crystal  space group  case  functional  remark  Tr(κ_ph)/3 at 300 K at the HSE06 level [W m⁻¹ K⁻¹]  κ_L along the lowest-κ direction at 300 K (HSE06, BTE) [W m⁻¹ K⁻¹]  highest-to-lowest directional ratio of lattice thermal conductivity κ_l at 300 K obtained by solving the BTE with HSE06  measured
NiFe2O4  P4122  temperature: 300  Boltzmann equation in the hybrid HSE06  without scattering by spins  25.17  24.59  1.07  NiFe2O4 (inverse spinel, Fd-3m): thermal conductivity 3.8 W/(m K) (298 K, approximate value)
trigonal InBiTe  P-3m1, No. 164  temperature: 300  Boltzmann equation in the hybrid HSE06+D3  without scattering by electrons  2.65  1.25  2.67  -